{"compound": "Cs3SrMn2F9", "space_group": "P-3m1", "method": "r²SCAN+U", "E above hull [meV atom⁻¹]": 11, "D_calc [g/cm³]": 4.78}